DFT results

Compound; Space group; Theory; Remark; M_tot per f.u. [Bohr magnetons]
FeOF; Pmn21; r²SCAN+U; -; 0.00
Mo2N; I41/amd; DFT (r2SCAN); -; 0.00
ReS6Se2V3; Imm2; mBEEF; another spin order may be lower; 2.00
Ga4Mo; F-43m; DFT (r2SCAN); -; 0.00
BiGaZr5; Pnma; DFT (r2SCAN); -; 0.00
LaIrSiN; P4/nmm; DFT (r2SCAN); -; 0.00
CsNaFe2Br8; P-1; r²SCAN+U+rVV10; -; 0.00
BaTi2O5; C2; DFT (r2SCAN); -; 0.00
Al2S2Se; I41md; DFT (r2SCAN); -; 0.00
strontium tellurate; Pbcn; hybrid DFT (HSE06); -; 0.00
Br5Cl2K3Mn2; I4/mmm; r²SCAN+U+rVV10; -; 0.00
Al5Cr2V2; Immm; PBEsol+SOC; another spin order may be lower; 1.77
Sr2Si3O8; P21/c; PBE0; -; 0.00
FeN6P3; Ibam; r²SCAN+rVV10; -; 5.0
Br4KPu; C2/m; r²SCAN+rVV10; -; 5.00
AuLi2Na; Fm-3m; DFT (LDA); -; 0.00
La2LiO6Ru; C2/m; DFT (r2SCAN); another spin order may be lower; 3.0
Fe9Sn; C2/m; DFT (r2SCAN); -; 23.33
Fe3PdPt2; P2/m; mTASK; another spin order may be lower; 10.95
Bi3Ce2Li2; R-3m; DFT (PBE); -; 0.00
BaO8Sr3V2; Cm; PBE+U; -; 0.00
NiCuBe2; P4/mmm; DFT (r2SCAN); -; 0.00
Fe5Pt4Ni; P4/mmm; DFT (PBEsol); another spin order may be lower; 16.10
Al2As4BeGe2; Pc; r²SCAN+rVV10; -; 0.00
N6NaZr4; Cmcm; DFT (r2SCAN); -; 0.00
ClEuMoO4; P-1; DFT (r2SCAN); the magnetic order is undecided; 6.00
SrPuN2; R-3m; DFT (r2SCAN); -; 4.0
Pb15TiO17; Pmm2; DFT (r2SCAN); -; 0.00
Cs2S3; Cmc21; DFT (PBE); -; 0.00
MnFeP4; P21212; DFT (PBE); -; 1.00
MnRu; P4/mmm; WC; -; 0.00
CaCrOSe; Pmn21; DFT (PBEsol); -; 0.00